AlZn4Sr (Cmmm), compare: mixture
functional: LDA against the same mixture
energy in LDA above the mixture of its competing phases: 22 meV per atom